[r2SCAN meta-GGA] Cr2 Mg1 O8 Ra1 (P-3m1, #164): effective mass of holes in the a–b plane = 1.7 m₀